First-principles data

a-B₀.₈Al₀.₂O₁.₅ in contact with GaN by r2SCAN (remark: a learned potential made the glass) → insulator density 1.843 g/cm³, insulator's optical permittivity 2.093
a-GaNdO₃ in contact with Si by r2SCAN (remark: a learned potential made the glass; this method failed its lab check) → insulator density 6.000 g/cm³, insulator's optical permittivity 3.758
a-Lu₀.₈Si₀.₂O₁.₆ in contact with GaAs by r2SCAN (remark: a learned potential made the glass; this method failed its lab check) → insulator density 7.930 g/cm³, insulator's optical permittivity 3.351
a-Y₀.₉B₀.₁O₁.₅ in contact with GaN by r2SCAN (remark: a learned potential made the glass) → insulator density 4.816 g/cm³, insulator's optical permittivity 3.675